DFT results

Compound  Symmetry  System  Method  Remark  Result
Ca2ZnSnO5 (calcium zinc tin oxide)  Cmc2_1, orthorhombic  -  r2SCAN  -  E_f -2.41 eV per atom
(103) intermetallic DyTi2Ga4 surface  I4/mmm, tetragonal  -  r2SCAN  -  surface energy γ 1.54 J m-2
AlNbCl8 (aluminum niobium chloride)  Cmcm, orthorhombic  -  r²SCAN+rVV10  -  mean Bader effective charge QB of Al 2.46 e; mean Bader effective charge QB of Nb 2.40 e; mean Bader effective charge QB of Cl -0.61 e
stibiocolumbite (NbSbO4)  -  Te_{Sb} center, growth conditions most conducive to defect formation  r²SCAN with HSE06 band edges  -  defect formation energy of the +1 charge state for EF at the valence band edge -1.76 eV; defect formation energy of the 0 charge state for EF at the valence band edge 1.30 eV; defect formation energy of the -1 charge state for EF at the valence band edge 3.57 eV
Ti2RhPdAl2  P-6m2  -  r2SCAN  -  Al 3p electron count per atom (filled states) 2.3; barycentre of the filled part of the Al 3p band referenced to the Fermi energy -3.29 eV
amorphous Si0.64Ge0.36O2  -  -  r²SCAN+rVV10  a learned potential made the glass  optical dielectric constant 2.31; ε_static 4.40
K3SiTe3  C2/m  -  r²SCAN+rVV10  -  ratio of bulk modulus to shear modulus 1.67; longitudinal wave velocity 3.04 km/s; shear wave velocity 1.76 km/s; average acoustic velocity 1.95 km/s; Debye temperature θD 175 K; κL,min 0.33 W m⁻¹ K⁻¹
intermetallic SrPt2In2  I4/mmm, tetragonal  -  r2SCAN  -  intensity reflection coefficient at 450 nm 49 %; intensity reflection coefficient at 550 nm 49 %; intensity reflection coefficient at 633 nm 60 %; intensity reflection coefficient at 650 nm 61 %